Computed values

Cu7 In8 Na1 S16 in #82
functional: r2SCANh
magnetic moment: 0.00 μB per formula unit

osmium hexafluoride in #148
functional: SCAN+rVV10
remark: another spin order may be lower
magnetic moment: 2.00 μB per formula unit

Ga4 P3 Sb1 in #31
functional: r2SCAN+rVV10
magnetic moment: 0.00 μB per formula unit

C1b MnRhSb
functional: vdW-DF2
magnetic moment: 3.17 μB per formula unit

tungsten trioxide in #176
functional: r²SCAN
magnetic moment: 0.00 μB per formula unit

K1 Mn1 Te2 in #119
functional: HSE06
magnetic moment: 4.0 μB per formula unit

B5 Li1 S2 in #97
functional: GGA-PBE
magnetic moment: 0.00 μB per formula unit

In1 Pt2 U1 in #225
functional: r2SCAN+SOC
remark: not the ground state
magnetic moment: 1.96 μB per formula unit

BiFeAl2O6 in R3
functional: GGA-PBE
remark: not the ground state
magnetic moment: 5.0 μB per formula unit

Sb1 Ta2 Ti1 in #129
functional: r²SCAN
magnetic moment: 0.00 μB per formula unit

I5 La1 O16 V1 in #14
functional: r2SCAN0
magnetic moment: 1.00 μB per formula unit

Ge1 Ti2 in #189
functional: r²SCAN
magnetic moment: 0.00 μB per formula unit

thorium tritelluride in #63
functional: rev-vdW-DF2
magnetic moment: 0.00 μB per formula unit

Cu3 O4 Pt1 in #13
functional: r²SCAN
magnetic moment: 0.00 μB per formula unit

Ga2 Sb2 Y5 in #64
functional: r2SCAN+rVV10
magnetic moment: 0.97 μB per formula unit

Al1 Cl6 Cs2 Na1 in #225
functional: r2SCAN+rVV10
magnetic moment: 0.00 μB per formula unit

Mn1 Ni15 in #221
functional: r²SCAN
remark: another spin order may be lower
magnetic moment: 12.79 μB per formula unit

CuIn2F8 in C2/m
functional: r2SCAN+U
magnetic moment: 0.00 μB per formula unit

Cd1 Mn1 O3 Zn1 in #164
functional: PBEsol+SOC
remark: not the ground state
magnetic moment: 4.96 μB per formula unit

Al2 Ca1 Zn10 in #69
functional: r²SCAN
magnetic moment: 0.00 μB per formula unit

EuBi2O4I in P4/mmm
functional: LDA+U
remark: other calculations of this phase find no net moment
magnetic moment: 6.0 μB per formula unit

Zr5Cd4PbB8 in P3m1
functional: r²SCAN
magnetic moment: 0.00 μB per formula unit

ScZr8Co9Ni3Sn9 in P31m
functional: r²SCAN
magnetic moment: 0.00 μB per formula unit

Mn5 Si6 Zr5 in #157
functional: r²SCAN
remark: another spin order may be lower
magnetic moment: 13.25 μB per formula unit

Cl2 S3 Tl8 in #12
functional: r2SCAN+rVV10
magnetic moment: 0.00 μB per formula unit

Pu3O5N in C2/c
functional: r²SCAN
magnetic moment: 11.00 μB per formula unit

D022 vanadium trialuminide
functional: r²SCAN
magnetic moment: 0.00 μB per formula unit

rock-salt CrN in Fm-3m
functional: r²SCAN
remark: in its own antiferromagnetic order
magnetic moment: 0.00 μB per formula unit

Se4 V3 in #12
functional: PBEsol+SOC
remark: other calculations of this phase find no net moment
magnetic moment: 2.03 μB per formula unit

Al3 Li2 Ni1 in #166
functional: GGA-PBE
magnetic moment: 0.00 μB per formula unit

Fe4 Pd1 Ta1 in #216
functional: vdW-DF-cx
magnetic moment: 7.32 μB per formula unit

Fe1 I1 Y1 in #164
functional: rev-vdW-DF2
magnetic moment: 1.03 μB per formula unit